Computed values

At the r2SCAN meta-GGA level, a (0001)-oriented In5Ba6N surface (R-3c) (terminated by half a plane of In over 3 Ba) shows a work function Φ of 3.60 eV.
At the r2SCAN meta-GGA level, a (10-10)-oriented Mn6ZrGe6 surface (P6/mmm) (terminated by 2 Ge over 4 Mn) shows a work function Φ of 4.53 eV.
At the BLYP+SOC level, a (100)-oriented Co2Y2Mg3 surface (Cmmm) (film thickness 3.7 Å) shows a work function Φ of 3.01 eV.
According to r2SCAN+rVV10, a (0001)-oriented PdLa2As2 surface (P6_3/mmc) (terminated by half a plane of La over As) has a work function Φ of 1.59 eV.
According to r2SCAN meta-GGA, a (211)-oriented cubic Laves phase W2Hf surface has a work function Φ of 4.03 eV.
At the EV93 level, a thin (100)-oriented layer of MoW2Nb2Ta (~10 Å thick, indexed on the ordered crystal's axes) shows a work function Φ of 3.36 eV.
According to DFT (PBEsol), a (110)-oriented Cd2Sr surface (Imma) (film thickness 8.5 Å) has a work function Φ of 3.10 eV.
According to r2SCAN meta-GGA, the (100) surface of TiRuRhGa (F-43m) (ending in half a plane of RuRh over TiGa) has a work function Φ of 3.58 eV.
At the r2SCAN meta-GGA level, a (211)-oriented InAuZr6 surface (Pm-3) shows a work function Φ of 3.68 eV.
According to SG4, a (101)-oriented AgLa3Mg2 surface (P4/mmm) (film thickness 11.0 Å) has a work function Φ of 2.76 eV.
At the TM level, a (100)-oriented Ag3SiTe4 surface (I-42m) (film thickness 15.4 Å) shows a work function Φ of 4.45 eV.
According to r2SCAN meta-GGA, the (100) surface of AcNiGa3 (I4mm) (no spin) has a work function Φ of 3.73 eV.
According to r2SCAN meta-GGA, the (112) surface of Pd5SnP (P4/mmm) (ending in 2 Pd over PdSnP) has a work function Φ of 4.77 eV.
At the r2SCAN meta-GGA level, a (111)-oriented TaHf2Ge2 surface (P4/mbm) shows a work function Φ of 4.26 eV.
At the r2SCAN meta-GGA level, a (11-22)-oriented Hf2Sc3Sb3 surface (P6_3/mcm) shows a work function Φ of 3.57 eV.
At the r2SCAN meta-GGA level, the (100) surface of CaYC4 (I41/amd) shows a work function Φ of 2.56 eV.
At the SG4 level, a (0001)-oriented D024 Pt3Zr surface (P6_3/mmc) (film thickness 16.2 Å) shows a work function Φ of 4.92 eV.
At the SG4 level, the (10-11) surface of Ta2W3 (R-3m) (15.0 Å film) shows a work function Φ of 3.51 eV.
According to r2SCAN+rVV10, a (100)-oriented Pb2RuLa5 surface (Pbam) has a work function Φ of 2.59 eV.
According to HSE12, a (10-10)-oriented Al3In2RhY3 surface (P-62m) (film thickness 12.3 Å) has a work function Φ of 3.55 eV.
At the DFT-LDA level, a freestanding sheet of TaPdF6 (C2/m) (1 monolayer) shows a work function Φ of 6.62 eV.
At the r2SCAN meta-GGA level, a (001)-oriented Pt2LaCa7 surface (C2/m) shows a work function Φ of 2.84 eV.
At the r2SCAN meta-GGA level, a (111)-oriented C15 Ni2Hf surface (terminated by half a plane of Hf over 3 Ni) shows a work function Φ of 3.54 eV.
According to r2SCAN meta-GGA, the (10-11) surface of Ti2SiC (P63/mmc) has a work function Φ of 4.29 eV.